DFT results

Within PET-MAD-S 1.6 (machine-learned potential), CsRbSbTlCl$_6$ in F$\bar{4}$3m, #216 is found to have a unit cell volume (40 atoms) of 1425 Å³.
Within PBE+D3, YAuGe in P63mc is found to have a unit cell volume (Z = 2) of 122.5 Å³.
Co$_{16}$Ru$_{47}$Hg in Cm, #8 was studied in r2SCAN meta-GGA, where its conventional cell volume (128 atoms) equals 1647 Å³ and its volume per atom equals 12.87 Å³.
Within revPBE, HfSiO$_4$ in Cmmm, #65 is found to have a unit cell volume of 127.7 Å³, a number of formula units Z of 2 and a volume per atom of 10.64 Å³.
Within SCAN, bcc Ti is found to have a unit cell volume (2 atoms) of 33.95 Å³.
Within r2SCAN meta-GGA, Sn in Cmcm, #63 is found to have a unit cell volume (24 atoms) of 914.6 Å³.
Within r2SCAN meta-GGA, TiNbSnN in P$\bar{6}$m2, #187 is found to have a unit-cell volume (Z = 2) of 119.8 Å³.
Within rSCAN, Hg2SeS in P-4m2 is found to have a cell volume of 111.5 Å³ and a number of formula units Z of 1.
Within DFT (PBEsol), HfSnO$_4$ in Imma, #74 is found to have a conventional cell volume (Z = 4) of 362.8 Å³.
Within PET-MAD-S 1.6 (machine-learned potential), RaAgPoF in P4/nmm is found to have a cell volume V of 228.7 Å³ and a number of atoms in the cell of 8.
YIrB in P42/mmc was studied in DFT (PBE), where its cell volume equals 105.2 Å³ and its number of formula units Z equals 2.
Within DFT-LDA, FePt in Pm$\bar{3}$m, #221 (remark: not the ground state) is found to have a unit cell volume (Z = 1) of 26.52 Å³.
tetragonal CsAuBr3 perovskite was studied in DFT (PBE), where its volume of the conventional unit cell equals 747.9 Å³ and its number of atoms in the cell equals 20.
Within B3LYP, orthorhombic PdS$_2$ (remark: it relaxed far from the starting structure) is found to have a unit cell volume (12 atoms) of 486.7 Å³.
Within EAM (force field), TiCoPtAl in P4$_2$22, #93 is found to have a unit cell volume of 238.1 Å³ and a number of formula units Z of 4.
Within r²SCAN+SOC, Y$_3$Au$_2$Ga in P4/mmm, #123 is found to have a volume of the unit cell (Z = 1) of 137.3 Å³.